{"formula": "B6P5Sb", "sg": "P31m", "xc": "PET-OMat-S+D3(BJ) (machine-learned potential)", "unit cell volume [Å³]": 147.9, "number of formula units Z": 1}
{"formula": "ScPt2Zn", "sg": "Fm-3m", "xc": "r²SCAN", "cell volume V [Å³]": 253.6, "number of formula units Z": 4, "volume per atom [Å³]": 15.85}
{"formula": "Mn3O4Sr", "sg": "P21", "xc": "r2SCAN+U", "cell volume V [Å³]": 204.5, "number of atoms in the cell": 16}
{"formula": "Cl4CuPt", "sg": "C2/c", "xc": "r2SCAN+U+rVV10", "unit cell volume [Å³]": 553.9, "number of atoms in the cell": 24}